DFT results

A two-dimensional crystal of rhombohedral ordered GaSe0.5S0.5 (space group R3m, No. 160) (4-layer-thick film) was studied in rev-vdW-DF2 (remark: doubtful), where its surface electron affinity χ equals 4.1 eV.

Within HSE06 hybrid DFT, the (010) facet of monoclinic KBiP2S7 (space group P21/c, No. 14) (top layer S, then KS, from the bulk band edges) is found to have a surface electron affinity χ of 3.0 eV.